SbAsSe₃ (P3₁, No. 144) / r2SCAN+rVV10 / total magnetic moment 0.00 μB/formula unit
Cd(NH₃)F₂ (R3m, No. 160) / r2SCAN+D4 / magnetic moment 0.00 μB/formula unit
P₄OS₃ (R3m, No. 160) / r2SCAN+D4 / net magnetic moment 0.00 μB per formula unit
SrMn₂O₄ (Pnma, No. 62) / r²SCAN (remark: another spin order may be lower) / magnetic moment 8.00 μB per formula unit